First-principles data

SCAN predicts that Li2RhIn in F-43m has a unit cell volume of 242.8 Å³, a number of formula units Z of 4 and a volume per atom of 15.17 Å³.

GGA-PBEsol predicts that CaTi2SnO6 in Fm-3m has a volume of the unit cell of 465.4 Å³ and a number of atoms in the cell of 40.

r2SCANh predicts that chalcopyrite AgInTe2 has a volume of the conventional unit cell of 542.8 Å³ and a number of atoms in the cell of 16.

CHGNet 0.3.0 (machine-learned potential) gives ordered In0.25Al0.75Sb in Fmmm (remark: doubtful) a unit cell volume of 819.2 Å³, a number of atoms in the cell of 32 and a volume per atom of 25.60 Å³.

r²SCAN gives Zr2Cu2Si3 in P4/nmm a unit cell volume (Z = 2) of 217.3 Å³.

vdW-DF-cx gives SrGeAs2O8 in C2/m a unit cell volume (Z = 2) of 317.3 Å³.

GFN1-xTB (tight binding) gives Ga2InAs3 in Imm2 a unit cell volume of 292.6 Å³ and a number of formula units Z of 2.

r²SCAN predicts that Y3N in R-3c has a volume of the unit cell (hexagonal axes) of 569.4 Å³, a number of formula units Z of 6 and a volume per atom of 23.73 Å³.

r²SCAN gives Zr2Pt2PbSn in R3m a cell volume V (hexagonal axes) of 397.1 Å³, a number of atoms in the cell of 18 and a volume per atom of 22.06 Å³.

r²SCAN gives CoPt4 in I4/mmm a unit cell volume (10 atoms) of 145.3 Å³.

r²SCAN predicts that cubic perovskite YRh3B has a unit cell volume of 72.80 Å³, a number of atoms in the cell of 5 and a volume per atom of 14.56 Å³.

PET-OMat-S+D3(BJ) (machine-learned potential) gives chalcopyrite ZnSnP2 in I-42d a unit cell volume (16 atoms) of 357.5 Å³.

r²SCAN predicts that Zn2Sn3O8 in C2/m has a volume of the conventional unit cell (26 atoms) of 321.1 Å³.

r²SCAN gives Zn2GeSiAs4 in P1 a unit cell volume of 354.5 Å³ and a number of atoms in the cell of 16.

PET-OMAD-S+D3(BJ) (machine-learned potential) gives Ga5AlAs6 in P3m1 a volume of the conventional unit cell of 264.4 Å³ and a number of formula units Z of 1.

HSEsol gives YZn3Al4 in P4/mmm a conventional cell volume of 142.3 Å³ and a number of formula units Z of 1.

r2SCAN+rVV10 predicts that SeS in P2_12_12_1 has a volume of the conventional unit cell (16 atoms) of 418.9 Å³ and a volume per atom of 26.18 Å³.

r2SCAN+rVV10 gives RbK3S2 in Pmc21 a unit-cell volume of 369.2 Å³ and a number of formula units Z of 2.

r²SCAN predicts that Y3Ti4O12 in Im-3m has a unit cell volume of 451.8 Å³, a number of atoms in the cell of 38 and a volume per atom of 11.89 Å³.

PET-MAD-S 1.6 (machine-learned potential) gives PtCu3Al4 in P4/mmm a volume of the unit cell (Z = 1) of 107.3 Å³ and a volume per atom of 13.42 Å³.

GGA-PBE gives FeNiB2 in Pmn2_1 a volume of the conventional unit cell (Z = 2) of 63.33 Å³.

PBE0 gives Cd3Zn17O20 in Pmm2 a volume of the conventional unit cell of 499.6 Å³, a number of formula units Z of 1 and a volume per atom of 12.49 Å³.

LDA gives Pb2Zn3S2Se3 in R3m a volume of the unit cell (hexagonal axes) of 781.5 Å³ and a number of formula units Z of 3.

PET-OMat-S (machine-learned potential) gives TiFePt2 in I4/mmm a cell volume V (Z = 2) of 115.9 Å³.

PET-OMat-S (machine-learned potential) gives TlIn in R-3m a volume of the unit cell (hexagonal axes) of 174.1 Å³ and a number of formula units Z of 3.

r2SCAN+rVV10 predicts that BaTa3Se6 in P6_3/mcm has a unit cell volume of 517.6 Å³ and a number of atoms in the cell of 20.

GGA-PBE gives CsCl-type VRu a unit cell volume (2 atoms) of 27.22 Å³ and a volume per atom of 13.61 Å³.

r²SCAN predicts that In2W3O12 in Pm has a cell volume V of 360.1 Å³, a number of formula units Z of 1 and a volume per atom of 21.18 Å³.

PBEsol+D3(BJ) predicts that Mg4In3Sn in P4/mmm has a cell volume V (Z = 1) of 171.5 Å³.

r²SCAN predicts that Y4IrPd2 in R-3m has a unit cell volume (hexagonal axes, 21 atoms) of 495.8 Å³.

PBE+U gives Cd3Ni3B4O12 in R3 a cell volume (hexagonal axes, 66 atoms) of 792.0 Å³ and a volume per atom of 12.00 Å³.

GGA-PBE gives MnFePt6 in P4/mmm a cell volume V of 120.3 Å³ and a number of atoms in the cell of 8.